Formula & Symmetry & System & Functional & Remark & Result \\
\hline
La3Rh4Ga2Si2 (lanthanum rhodium gallium silicide) & Immm, no. 71 & (001) surface, La-terminated, with Ga beneath & r2SCAN meta-GGA & - & work function 2.66 eV \\
YMn7O12 (yttrium manganese oxide) & Im-3, no. 204 & - & r²SCAN+U & - & absorption cross section per unit volume of a small sphere in water from 400 to 700 nm 11 μm²/μm³; absorption cross section per unit volume of a small sphere in water from 700 to 1350 nm 25 μm²/μm³ \\
Ga4Al4Te3Se5 & P3m1, no. 156 & P_Se defect (site 2 of 5), 1 in every 20 substituted & DSH & - & computed maximum gap around the Fermi energy 1.179 eV; computed gap between the highest occupied and lowest unoccupied levels 0.394 eV \\
BeTe (beryllium telluride) & F-43m, no. 216 & +2.25% [110]/[001] shear strain & r2SCAN meta-GGA & - & wavenumber of the lowest-lying optical phonon at the Brillouin zone centre (negative if imaginary) 448.2 1/cm \\
Sc8Te4Se3S & R-3m, no. 166 & - & r2SCAN meta-GGA & - & unscreened Drude ħω_p 1.67 eV; lowest principal unscreened plasma frequency 1.07 eV; lowest plasmon energy 17.55 eV; −Re(ε)/Im(ε) at a wavelength of 633 nm 0.05; percentage of solar radiation absorbed by an opaque slab 54 %; light transmittance τv of a 10 nm layer 52 % \\
Pd2Sn2SeS5 & Cm, no. 8 & - & r²SCAN+rVV10 & - & hole effective mass (harmonic mean over directions) 1.265 m_0; highest phonon frequency at q = 0 for the cell used in the calculation 382.1 1/cm; formation energy referenced to the C2/m phases of PdSnSe3 and PdSnS3 -0.503 meV/atom \\
FrPd2Cl8 (francium palladium chloride) & P2/m, no. 10 & - & r²SCAN+rVV10 & - & formation energy from the elements -0.91 eV per atom \\
CaF2 & Fm-3m & O on F's site next to interstitial F & HSE06 hybrid DFT & O_F–F_i(+2) has rearranged away from the named sites & M_tot (q = +2) 0 Bohr magnetons \\